Computed values

## CaFe0.75Mg0.25Si2O6 [C2/c], substitutionally disordered alloy
r²SCAN+U results
mean nearest neighbour distances (Fe–O): 2.13 Å
mean nearest neighbour distances (Mg–O): 2.09 Å